DFT results

With r²SCAN, we obtain for LaTi2Ga4 in I4/mmm a bare plasma frequency ω_pl of 2.45 eV, a Fermi velocity v_F (rms) of 2.63 ×10⁵ m/s, a ρ_0λ product of 24.8 ×10⁻¹⁶ Ω m², a lowest plasma frequency ω_p of 2.32 eV, a maximum plasma frequency of 2.70 eV and a best-axis ρλ of 22.2 ×10⁻¹⁶ Ω m².
With r²SCAN+SOC, we obtain for CsRb2Hg2Br7 in I4/mmm a VB spin splitting of 0.00 meV, an α (VB spin splitting) of 0.00 eV Å, a CB spin splitting of 0.00 meV and a linear spin-splitting coefficient of the conduction band of 0.00 eV Å.
With LDA, we obtain for TiHf2S5Se in Cm a computed direct band gap of 0.376 eV.
With r²SCAN, we obtain for the (10-11) surface of hexagonal WSi2 in P6222 (ending in half a plane of Si over Si) a scalar surface stress ½ Tr f (positive if tensile) of 3.1 N/m.